Computed values

Experiment gives NaAlSi3O8 (P-1) a density of 2.63 g/cm³ (albite, specific gravity).
Q: What does DFT-r2SCAN give for albite (NaAlSi₃O₈)?
A: The mass density is 2.63 g/cm3, the E_hull (compound itself excluded from the hull) is -4 meV per atom and the atomization energy per atom is 6.20 eV/atom.

Q: What does r2SCAN+rVV10 give for orthorhombic In₄S₃ (#58)?
A: The mass density is 5.20 g/cm3, the E_hull (compound itself excluded from the hull) is 21 meV per atom and the atomization energy per atom is 3.42 eV/atom.

Q: What does r2SCAN+rVV10 give for a-B–Al–Na–O (24.5 at.% B, 10 at.% Al, 9.2 at.% Na and 56.3 at.% O) (remark: a learned potential made the glass)?
A: The ρ is 2.114 g/cm3, the elastic modulus is 35.775 GPa, the average number of nearest neighbors per cation is 3.788, the average bond length is 1.788 angstrom and the energy of formation is -2.671 eV/atom.

Q: What does DFT-r2SCAN give for hexagonal ScNi₆As₄ (#187)?
A: The mass density is 7.91 g/cm3, the E_hull (compound itself excluded from the hull) is 53 meV per atom, the atomization energy per atom is 4.41 eV/atom and the DOS at the Fermi level is 0.46 per eV per atom.

Q: What does DFT-r2SCAN give for Sr3YFeN4 (P21)?
A: The mass density is 4.70 g/cm3, the E_hull (compound itself excluded from the hull) is 68 meV per atom and the atomization energy per atom is 4.70 eV/atom.

Task: estimate the a learned potential result for a-Si–Al–Sr–O (20.6 at.% Si, 11.8 at.% Al, 4.4 at.% Sr and 63.2 at.% O).
Answer: ρ 2.665 g/cm3, number density n 69.973 atoms/nm³ and coordination number averaged over all cations 4.409

Q: What does DFT-r2SCAN give for CuTlSeS (P-4)?
A: The mass density is 6.572 g/cm3, the average nearest-neighbor distance is 2.407 angstrom, the a-axis lattice constant is 5.757 angstrom, the c is 11.56 angstrom and the mean Tl-site bond distance (CN = 4) is 2.660 angstrom.

Q: What does r2SCAN+rVV10 give for amorphous Ge9Se67S24 (remark: a learned potential made the glass)?
A: The ρ is 3.71 g/cm3.

Task: estimate the r2SCAN+rVV10 result for a-Si–Al–Zn–Ba–O (17.5 at.% Si, 9 at.% Al, 8.2 at.% Zn, 4.3 at.% Ba and 61 at.% O) (remark: a learned potential made the glass).
Answer: ρ 3.35 g/cm3

Q: What does DFT-r2SCAN give for trigonal Co₂Ni₇ (#162)?
A: The mass density is 9.25 g/cm3, the E_hull (compound itself excluded from the hull) is 13 meV per atom, the atomization energy per atom is 4.67 eV/atom and the DOS at the Fermi level is 0.97 per eV per atom.

Task: estimate the DFT-r2SCAN result for orthorhombic InSnBr₃ (#62).
Answer: mass density 4.55 g/cm3, E_hull (compound itself excluded from the hull) 33 meV per atom and atomization energy per atom 2.72 eV/atom

Task: estimate the rVV10 result for orthorhombic PbCl₂F₃I (#64) (at 0.5 GPa).
Answer: mass density 5.123 g/cm3, average nearest-neighbor distance 2.339 angstrom and mean Pb-site bond distance (CN = 3) 2.212 angstrom

Q: What does r2SCAN+rVV10 give for a-GeTeSe (atomic ratio Ge:Te:Se = 26:40:34) (remark: a learned potential made the glass)?
A: The ρ is 4.841 g/cm3, the elastic modulus is 17.167 GPa, the average CN is 2.553, the average bond length is 2.526 angstrom and the energy of formation is -0.069 eV/atom.

Task: estimate the r2SCAN+rVV10 result for a-Si–B–Zn–O (21.1 at.% Si, 12 at.% B, 3.3 at.% Zn and 63.6 at.% O) (remark: a learned potential made the glass).
Answer: ρ 2.316 g/cm3, elastic modulus 48.905 GPa, average number of nearest neighbors per cation 3.664, average bond length 1.581 angstrom and energy of formation -2.728 eV/atom

Q: What does DFT-r2SCAN give for monoclinic Ni₉Hf₇Ti₂ (#8)?
A: The mass density is 11.31 g/cm3, the average nearest-neighbor distance is 2.548 angstrom, the a-axis lattice constant is 7.522 angstrom, the b-axis lattice constant is 13.65 angstrom, the c is 5.361 angstrom and the interaxial angle β in the conventional cell is 91.40 deg.

In the lab, WGe2 (MoSi2 type, I4/mmm) shows a density of 12.1 g/cm³ (X-ray density, Ge-rich limit of homogeneity range, X-ray powder diffraction).
Task: estimate the DFT-r2SCAN result for hexagonal WGe₂ (#180).
Answer: mass density 12.08 g/cm3, average nearest-neighbor distance 2.648 angstrom, a-axis lattice constant 4.813 angstrom, c 6.768 angstrom and mean W-site bond distance (CN = 10) 2.727 angstrom